DFT results

monoclinic Ra₂SrCaBr₈ (C2/m) by DFT-PBEsol => ⟨ε_∞⟩ 3.461, mean long-wavelength refractive index 1.861
orthorhombic Nb₂RuB₂ (Immm) by DFT (r2SCAN) => ε_2 at 3 eV excluding the intraband (Drude) term 17, ε_2 at 5 eV excluding the intraband (Drude) term 11